Task: estimate the DFT-PBEsol result for Pb2CdSnTe4 (Imm2, No. 44).
Answer: energy of formation -0.31 eV per atom